First-principles data

rhombohedral CdTe$_{2}$Zn (space group #160); PET-MAD-S 1.6 (machine-learned potential); unit cell volume (hexagonal axes) 381.0 Å³; number of formula units Z 3; volume per atom 31.75 Å³
CsCl-type LaHg (space group Pm-3m); PBEsol; volume of the unit cell 55.30 Å³; number of formula units Z 1
monoclinic P2TeSeS (space group C2/m, monoclinic); PBEsol+D3(BJ) (remark: doubtful: it relaxed to a cell whose proportions differ from the given one's by over 8%); unit cell volume (20 atoms) 399.4 Å³
rhombohedral AlMo$_{3}$Nb$_{2}$ (space group #166); r²SCAN; volume of the conventional unit cell (hexagonal axes, 18 atoms) 300.3 Å³
tetragonal As$_{2}$Mg$_{2}$Sr (space group #139); PBEsol; unit cell volume (10 atoms) 237.6 Å³
monoclinic Cd$_{2}$Cs$_{2}$SnTe$_{4}$ (space group #12); LDA; cell volume V (Z = 2) 644.6 Å³
α-elemental tin (space group #227); PBEsol; unit cell volume 278.3 Å³; number of atoms in the cell 8
Pd2AsO4 (space group P-1); r²SCAN; volume of the conventional unit cell (14 atoms) 182.8 Å³
GaVC2 (space group P3m1); PET-OMAD-S (machine-learned potential); cell volume 142.7 Å³; number of formula units Z 3
rhombohedral Bi$_{2}$S$_{4}$Sr (space group #166); r2SCAN+rVV10; unit cell volume (hexagonal axes, 21 atoms) 556.9 Å³
trigonal CrO$_{8}$RbS$_{2}$ (space group #147); MACE-MPA-0 (machine-learned potential); unit-cell volume (12 atoms) 177.4 Å³
monoclinic BeF$_{5}$Lu (space group #15); r²SCAN; cell volume V (28 atoms) 410.8 Å³
trigonal I$_{2}$N$_{2}$O$_{2}$Zr$_{3}$ (space group #164); r2SCAN+rVV10; conventional cell volume 158.1 Å³; number of formula units Z 1
monoclinic Ba$_{4}$In$_{3}$Rh$_{2}$ (space group #12); r²SCAN; volume of the conventional unit cell 600.3 Å³; number of atoms in the cell 18
tetragonal GaN$_{2}$Y (space group #123); PBE; volume of the conventional unit cell 51.50 Å³; number of formula units Z 1; volume per atom 12.88 Å³
zinc-blende aluminium phosphide; PBE; volume of the conventional unit cell 166.9 Å³; number of atoms in the cell 8
Zr3TiO8 (space group P-1); HSE06; unit-cell volume 272.2 Å³; number of atoms in the cell 24; volume per atom 11.34 Å³
Mn10Ge3Si3 (space group Amm2); r²SCAN; unit-cell volume 425.0 Å³; number of formula units Z 2
Sr6PN2I3 (space group C2/m); r2SCAN+rVV10; unit cell volume (24 atoms) 695.0 Å³
tetragonal Br$_{6}$K$_{2}$Si (space group #87); LAK; volume of the unit cell 539.5 Å³; number of formula units Z 2
rhombohedral BiCl$_{6}$Li$_{2}$Tl (space group #148); SevenNet-0 (machine-learned potential); unit cell volume (hexagonal axes) 895.3 Å³; number of formula units Z 3; volume per atom 29.84 Å³
orthorhombic In$_{2}$MoO$_{8}$Te (space group #65); MACE-MPA-0 (machine-learned potential); unit cell volume 309.1 Å³; number of formula units Z 2; volume per atom 12.88 Å³
monoclinic Co$_{2}$Cu$_{13}$ (space group #12); EAM (force field); unit-cell volume 352.0 Å³; number of atoms in the cell 30
orthorhombic Ag$_{2}$GeSSe$_{2}$ (space group #36); r2SCAN+rVV10; unit cell volume (24 atoms) 573.4 Å³
C4H7O2N (space group P21); r2SCAN+rVV10; unit cell volume (28 atoms) 227.9 Å³
trigonal AlInN$_{2}$ (space group #156); WC; unit-cell volume (4 atoms) 52.26 Å³
cubic AuBrLi$_{2}$ (space group #225); PET-MAD-S 1.6 (machine-learned potential); unit cell volume (Z = 4) 315.2 Å³
Hf2TiSe4S2 (space group C2/m); MACE-MPA-0+D3(BJ) (machine-learned potential); volume of the unit cell 396.9 Å³; number of formula units Z 2
triclinic H$_{2}$Li$_{3}$O$_{16}$P$_{4}$V$_{2}$ (space group #1); r2SCAN+U; volume of the conventional unit cell (Z = 1) 275.9 Å³; volume per atom 10.22 Å³
rhombohedral BiSbTe$_{3}$ (space group #160); LDA; conventional cell volume (hexagonal axes, Z = 3) 471.9 Å³; volume per atom 31.46 Å³
rhombohedral C$_{3}$Hf$_{2}$Mo$_{2}$N (space group #160); PBEsol; volume of the unit cell (hexagonal axes) 261.8 Å³; number of formula units Z 3; volume per atom 10.91 Å³
rhombohedral Al$_{2}$GaIn$_{2}$P$_{5}$ (space group #160); PET-OMat-S (machine-learned potential); unit cell volume (hexagonal axes) 689.7 Å³; number of formula units Z 3; volume per atom 22.99 Å³